Computed values

Zr2ZnAl [Pmmm] was studied in HSE12, where its unit-cell volume equals 75.44 Å³ and its number of atoms in the cell equals 4.
W3Se4STe [Cm] was studied in rev-vdW-DF2, where its cell volume V equals 379.2 Å³ and its number of atoms in the cell equals 18.
TaIr2In [Fm-3m] was studied in GGA-PBEsol, where its cell volume (16 atoms) equals 261.6 Å³.
InGaSeTe [Cm] was studied in MACE-MPA-0 (machine-learned potential), where its cell volume V equals 629.9 Å³ and its number of formula units Z equals 6.
Within PBE0, IrS2 [Pnma] is found to have a unit-cell volume of 396.5 Å³, a number of atoms in the cell of 24 and a volume per atom of 16.52 Å³.
Within r²SCAN, GaAs (gallium arsenide) is found to have a volume of the unit cell (8 atoms) of 182.1 Å³ and a volume per atom of 22.76 Å³.
Within PBE+D3(BJ), AlLuO3 [P3m1] is found to have a volume of the unit cell of 58.08 Å³ and a number of formula units Z of 1.
MgZn3O4 [Cm] was studied in PET-MAD-S 1.6 (machine-learned potential), where its volume of the conventional unit cell equals 188.9 Å³ and its number of formula units Z equals 2.